Simulation summary

- AgCs$_2$S$_4$Ta (space group Fddd): DFT-HSE06 computed energy band gap 3.50 eV